Calculated properties

Compound  Space group  Case  Theory  Remark  Result  expt.
hydrogen (H)  I4/mmm, no. 139  2 GPa  r2SCAN+D3(BJ)  -  minimum optical phonon frequency ω_min at the Γ point (imaginary modes negative) 263.3 cm-1  -
La(CN₂)Cl  P2₁/m, no. 11  -  DFT (r2SCAN)  -  elastic stiffness C44 42.3 GPa; elastic stiffness C55 24.9 GPa; elastic stiffness C66 46.2 GPa; elastic stiffness C15 -12.2 GPa; elastic stiffness C25 0.7 GPa; elastic stiffness C35 -3.6 GPa  -
SrNi₂Sn₂  C2/m, no. 12  -  DFT (r2SCAN)  -  DOS at the Fermi level (SOC included) 0.53 per eV per atom  -
La₂Ir₂Ge  C2/c, no. 15  -  DFT (r2SCAN)  -  electric field gradient V_zz at La -13.6 ×10²¹ V/m²; η_Q(La) 0.95; absolute value of the nuclear quadrupole coupling constant of lanthanum 67.9 MHz; position of the highest-frequency peak in the lanthanum NQR spectrum 13.1 MHz; electric field gradient V_zz at Ge 2.71 ×10²¹ V/m²  -
tin(IV) fluoride (SnF₄)  I4₁/a, no. 88  -  DFT (r2SCAN)  -  conduction-band effective mass parallel to the ab plane 0.61 m_e; effective electron mass in the c direction 0.46 m_e  -
KAlP4O12  C2/m  -  DFT (r2SCAN)  -  elastic stiffness C44 24.2 GPa; elastic stiffness C55 38.0 GPa; elastic stiffness C66 10.1 GPa; elastic stiffness C15 17.8 GPa; elastic stiffness C25 7.8 GPa; elastic stiffness C35 -4.7 GPa  -
RuIr₂Si₂  P3̄m1, no. 164  -  DFT (PBEsol)  -  minimum optical phonon frequency ω_min at the Γ point (imaginary modes negative) 123.4 cm-1; ab-plane electron-phonon resistivity at 300 K 9.765 micro-ohm cm; phonon-induced electrical resistivity in the c direction at 300 K 16.18 micro-ohm cm; electron-phonon coupling constant λ 0.333; electron MFP at 300 K 9.370 nm  -
Ba₃Rh₃Sn  Cmcm, no. 63  -  DFT (r2SCAN)  metallic, and in good metals electrons carry most of the heat  B/G ratio 2.64; longitudinal elastic wave velocity (v_l) 3.21 km s⁻¹; S-wave velocity V_S 1.61 km s⁻¹; mean sound speed 1.81 km s⁻¹; Debye temp. 178 K; κ_ph,min 0.39 W/m-K  -
4H-silicon carbide  P6₃mc, no. 186  In replacing C (In_C), 2b position, fractional coordinates 1/3, 2/3, 0.44  r2SCAN with HSE06 band edges  further charges may be stable  E_ZPL (hole capture, initial charge -1) 2.23 eV; reorganization energy for hole capture by the q = -1 defect 0.31 eV; average vibrational quantum for hole capture by a center of charge -1 82 meV; Huang–Rhys factor S (lower bound, hole capture, q = -1) 3.8; ΔE_b (classical, nonradiative hole capture, q = -1) 2.94 eV; PL peak position for radiative hole capture by the -1 charge state 1.92 eV  -
Sc₅Ir₆In  Immm, no. 71  -  DFT (r2SCAN)  -  reflection dip wavelength λ_dip 410 nm; reflectance at the dip minimum 31 %  -
Mg3Ni3MnO8  R-3m  -  r2SCAN+U  -  E(VB) − E(VB−1) in the spin channel of the valence-band maximum 0.00 eV  -
SiO2  P-1  -  r2SCAN shifted to the HSE06 gap  -  refractive index n (λ → ∞) 1.36; ε_inf 1.86; index of refraction n for 589 nm light 1.37; long-wavelength birefringence 0.001; birefringence Δn at 589 nm 0.001; V_d 87  SiO2 (phase not stated): refractive index 1.54 (powder, filler pigment), electronic permittivity 2.37; SiO2 (quartz, P3121): size of the birefringence 0.009 (amethyst quartz)